Crystal, Symmetry, Method, Result
SnGeSi2N4, I-4, DFT-PBEsol, cell volume 200.7 Å³; number of atoms in the cell 16; volume per atom 12.54 Å³
tetragonal Mg2Ni3W, P4/mmm, MS0, volume of the conventional unit cell (6 atoms) 79.49 Å³
monoclinic Au2BaSe2SiTe2, C2, HSE12s, unit cell volume 498.4 Å³; number of formula units Z 2
hexagonal Ca2Cu2GeSi, P-6m2, MS0, unit-cell volume 123.5 Å³; number of atoms in the cell 6
rhombohedral LuO3Y, R3c, MACE-MPA-0 (machine-learned potential), "unit cell volume (hexagonal axes, 30 atoms) 426.4 Å³; volume per atom 14.21 Å³"
trigonal AlBN2, P3m1, DFT-PBE, unit cell volume (4 atoms) 33.45 Å³
rhombohedral Mn5O15Pb2Sr3, R-3m, r²SCAN+U, "unit cell volume (hexagonal axes, Z = 3) 876.0 Å³"
monoclinic GaLa4Ru, C2/c, DFT-r2SCAN, unit cell volume 719.0 Å³; number of formula units Z 4